Computed values

crystal, symmetry, method, electronic permittivity by r2SCAN
La2N2S, C2/c, DFT-r2SCAN, 8.39
post-perovskite PtCaO3, -, DFT-r2SCAN, 6.39
Be4CdTe5, I-4, DFT-r2SCAN, 7.13